Computed values

| Formula | Symmetry | Theory | Result |
|---|---|---|---|
| cubic Mn-Rh-Zn-Ga compound MnRhZnGa | #216 | r2SCAN | crystal binding energy relative to isolated atoms 3.68 eV atom⁻¹; density of states at the Fermi level 0.36 per eV per atom; unrenormalized Sommerfeld coefficient γ0 3.40 mJ/(mol K²); volumetric mass density 8.86 g cm⁻³ |
| monoclinic Nb-Mn-In compound Nb3Mn8In | #8 | r2SCAN | crystal binding energy relative to isolated atoms 4.00 eV atom⁻¹; density of states at the Fermi level 0.81 per eV per atom; unrenormalized Sommerfeld coefficient γ0 23.0 mJ/(mol K²); volumetric mass density 7.68 g cm⁻³ |
| trigonal Am2O2Se | #164 | r2SCAN | crystal binding energy relative to isolated atoms 5.42 eV atom⁻¹; density of states at the Fermi level 0.56 per eV per atom; unrenormalized Sommerfeld coefficient γ0 6.55 mJ/(mol K²); volumetric mass density 10.56 g cm⁻³; formation energy with SOC -2.919 eV atom⁻¹ |
| monoclinic In-Sn compound In8Sn3 | #12 | r2SCAN | crystal binding energy relative to isolated atoms 2.57 eV atom⁻¹; density of states at the Fermi level 0.44 per eV per atom; unrenormalized Sommerfeld coefficient γ0 11.3 mJ/(mol K²); volumetric mass density 7.20 g cm⁻³; formation energy with SOC 0.062 eV atom⁻¹ |
| TaVAl2 | I4/mmm | r2SCAN | crystal binding energy relative to isolated atoms 5.22 eV atom⁻¹; density of states at the Fermi level 0.46 per eV per atom; unrenormalized Sommerfeld coefficient γ0 4.36 mJ/(mol K²); volumetric mass density 7.74 g cm⁻³; formation energy with SOC -0.272 eV atom⁻¹ |
| tetragonal Mg-In-Ga compound MgIn5Ga | #123 | r2SCAN | crystal binding energy relative to isolated atoms 2.37 eV atom⁻¹; density of states at the Fermi level 0.41 per eV per atom; unrenormalized Sommerfeld coefficient γ0 6.86 mJ/(mol K²); volumetric mass density 6.39 g cm⁻³ |
| hexagonal V6Zn2C (vanadium zinc carbide) | #189 | r2SCAN | crystal binding energy relative to isolated atoms 4.46 eV atom⁻¹; density of states at the Fermi level 0.81 per eV per atom; unrenormalized Sommerfeld coefficient γ0 17.28 mJ/(mol K²); volumetric mass density 6.64 g cm⁻³ |
| tetragonal Ce-Cu-In compound Ce2CuIn8 | #123 | r2SCAN | crystal binding energy relative to isolated atoms 3.24 eV atom⁻¹; density of states at the Fermi level 0.53 per eV per atom; unrenormalized Sommerfeld coefficient γ0 13.6 mJ/(mol K²); volumetric mass density 7.71 g cm⁻³ |